{"compound": "CuBi2MnO6", "space_group": "No. 12", "method": "DFT-r2SCAN", "remark": "not the ground state", "volume of the conventional unit cell (Z = 2) [Å³]": 242.4}
{"compound": "WCo7", "space_group": "No. 225", "method": "PET-OMat-S (machine-learned potential)", "cell volume (Z = 4) [Å³]": 362.1}
{"compound": "MgAu2Ga", "space_group": "No. 225", "method": "PET-OMat-S (machine-learned potential)", "unit-cell volume (Z = 4) [Å³]": 283.4}
{"compound": "Li4Fe2Zr2O9", "space_group": "No. 51", "method": "r2SCAN+U", "cell volume [Å³]": 373.3, "number of formula units Z": 2}
{"compound": "MgTiRuIr", "space_group": "No. 44", "method": "DFT-PBEsol", "unit cell volume [Å³]": 114.6, "number of atoms in the cell": 8, "volume per atom [Å³]": 14.32}
{"compound": "SrInGaO4", "space_group": "No. 74", "method": "SevenNet-l3i5 (machine-learned potential)", "conventional cell volume [Å³]": 399.8, "number of formula units Z": 4, "volume per atom [Å³]": 14.28}
{"compound": "CoFeF6", "space_group": "No. 14", "method": "r2SCAN+U", "unit cell volume [Å³]": 198.1, "number of atoms in the cell": 16}
{"compound": "Heusler Ni2NbSn", "method": "r2SCAN+D3", "conventional cell volume (Z = 4) [Å³]": 229.0}